Computed values

dielectric-dependent PBE0 predicts that amorphous Sn0.6Sr0.4O1.6 on 4H-SiC (remark: a learned potential made the glass) has a calculated Eg,ins of 4.157 eV.
dielectric-dependent PBE0 gives amorphous Zn0.9Hf0.1O1.1 on Ge (remark: a learned potential made the glass; this method failed its lab check) a calculated Eg,ins of 3.379 eV.
dielectric-dependent PBE0 predicts that amorphous Mg0.7Sc0.3O1.15 on GaN (remark: a learned potential made the glass) has a calculated Eg,ins of 5.810 eV.
dielectric-dependent PBE0 gives amorphous SrO on GaAs (remark: a learned potential made the glass; this method failed its lab check) a calculated Eg,ins of 4.125 eV.
dielectric-dependent PBE0 gives amorphous Hf0.8Al0.2O1.9 on single-layer MoTe2 (remark: a learned potential made the glass; this method failed its lab check) a calculated Eg,ins of 6.390 eV.